Simulation summary

At the DFT (r2SCAN) level, Na₂BaPbO₄ (I4̄2m) shows a highest longitudinal-optic (LO) polar mode frequency of 588 1/cm.